tetragonal CsNa8B21O36 (No. 82) by DFT (r2SCAN) → NN B–O separation 1.34 Å, NN Na–O separation 2.27 Å, NN Cs–O separation 3.52 Å